Calculated properties

[r²SCAN+D3(BJ)] Ti2SnSe6 (P-31m, trigonal), pressurized to 0.5 GPa: dilatation ΔV/V = -1.549 %
[r2SCAN] Hf8Zn (I4/mmm), at 3 GPa: dilatation ΔV/V = -2.681 %
[r2SCAN] Mg2HgZnS4 (P3m1, trigonal), pressurized to 4 GPa: dilatation ΔV/V = -5.521 %
[r2SCAN] InAl2BN4 (P-42m, tetragonal), pressurized to 10 GPa: dilatation ΔV/V = -4.164 %
[r2SCAN] SrAg2PbCl6 (R-3, rhombohedral), pressurized to 1.5 GPa: dilatation ΔV/V = -5.780 %
[r2SCAN] trigonal barium disilicide, pressurized to 0.5 GPa: dilatation ΔV/V = -0.929 %
[HSE06] Cd3Zn5S4Se4 (P3m1), at 2 GPa: dilatation ΔV/V = -3.029 %